Compound; Symmetry; System; Functional; Theoretical smallest direct gap [eV]
BaAg2GeSe3S; Cm; +1.5% biaxial strain in the (010) plane; optB88-vdW; 0.860